DFT results

r2SCAN run on tetragonal Hf6ZnGa in P4/mmm, No. 123 finished: bulk elastic modulus = 112 GPa
r2SCAN run on GdAsO4 in I41/a finished: bulk elastic modulus = 155 GPa